First-principles data

CaY5Zn6 (Cmmm) | DFT-r2SCAN | average Bader volume of Ca 14.5 Å3 | average Bader volume of Y 17.8 Å3 | average Bader volume of Zn 28.4 Å3
Rb4CdF6 (R-3c) | DFT-r2SCAN | average Bader volume of Rb 25.7 Å3 | average Bader volume of Cd 13.7 Å3 | average Bader volume of F 16.7 Å3
La7Sn3C2 (Cmmm) | DFT-r2SCAN | average Bader volume of La 25.0 Å3 | average Bader volume of Sn 46.1 Å3 | average Bader volume of C 17.4 Å3
LaCoAl (Pbcm) | DFT-r2SCAN | average Bader volume of La 23.6 Å3 | average Bader volume of Co 22.6 Å3 | average Bader volume of Al 13.8 Å3
FePdSi (P4/nmm) | DFT-r2SCAN | average Bader volume of Fe 10.8 Å3 | average Bader volume of Pd 16.3 Å3 | average Bader volume of Si 11.9 Å3
Ba4Mn3O10 (Cmce) | r²SCAN+U | average Bader volume of Ba 22.6 Å3 | average Bader volume of Mn 6.6 Å3 | average Bader volume of O 12.9 Å3
C8H7CoN3O2S2 (P-1) | r²SCAN+rVV10 | average Bader volume of Co 9.8 Å3 | average Bader volume of C 10.2 Å3 | average Bader volume of O 12.5 Å3 | average Bader volume of N 15.4 Å3 | average Bader volume of H 6.1 Å3 | average Bader volume of S 27.8 Å3
TaCuZnGa (Pmmm) | DFT-r2SCAN | average Bader volume of Ta 15.2 Å3 | average Bader volume of Cu 13.7 Å3 | average Bader volume of Zn 13.5 Å3 | average Bader volume of Ga 15.1 Å3
AmB2O4Cl (P-1) | DFT-r2SCAN | average Bader volume of Am 17.6 Å3 | average Bader volume of B 1.5 Å3 | average Bader volume of O 13.7 Å3 | average Bader volume of Cl 27.9 Å3
Ac2GeBr2 (R-3m) | r²SCAN+rVV10 | average Bader volume of Ac 28.0 Å3 | average Bader volume of Ge 41.0 Å3 | average Bader volume of Br 42.5 Å3
Y4PtZn (F-43m) | DFT-r2SCAN | average Bader volume of Y 20.8 Å3 | average Bader volume of Pt 36.4 Å3 | average Bader volume of Zn 31.6 Å3
Hf6AuIn (Pm-3) | DFT-r2SCAN | average Bader volume of Hf 18.6 Å3 | average Bader volume of Au 28.8 Å3 | average Bader volume of In 26.5 Å3